Computed values

| Compound | Space group | Method | Result |
|---|---|---|---|
| NbSe2IBr | P-1 | r2SCAN+D3(BJ) | cell volume V 280.4 Å³; number of atoms in the cell 10; volume per atom 28.04 Å³ |
| magnesium beryllium carbide MgBeC | F-43m | AFQMC | unit cell volume 119.4 Å³; number of atoms in the cell 12 |
| vanadium phosphide V3P | Pm-3n | DFT (r2SCAN) | volume of the unit cell 97.64 Å³; number of atoms in the cell 8 |
| MgZrZn intermetallic | I4mm | DFT (r2SCAN) | unit cell volume (Z = 2) 116.2 Å³ |
| Y3Ni4Zn2 | C2/m | DFT (PBEsol) | unit cell volume (Z = 2) 298.9 Å³ |
| Al3GaInN5 | Imm2 | PET-OMat-S+D3(BJ) (machine-learned potential) | conventional cell volume (20 atoms) 188.8 Å³ |
| calcium magnesium phosphide CaMgP | I4/mmm | DFT (PBEsol) | unit cell volume 249.0 Å³; number of atoms in the cell 12; volume per atom 20.75 Å³ |
| francium uranium neptunium oxide Fr2UNpO6 | Fm-3m | r2SCAN+U | conventional cell volume 686.8 Å³; number of atoms in the cell 40; volume per atom 17.17 Å³ |
| NbPt | Pnma | DFT (PBEsol) | unit cell volume 260.0 Å³; number of formula units Z 8; volume per atom 16.25 Å³ |
| As4Se4Br3Cl | Cm | rVV10 | volume of the conventional unit cell 628.2 Å³; number of formula units Z 2 |
| titanium indium nitride Ti2InN | P63/mmc | DFT (r2SCAN) | cell volume V (8 atoms) 114.8 Å³ |
| PbCu2O2 | C2/c | B3LYP | volume of the unit cell (Z = 4) 333.2 Å³ |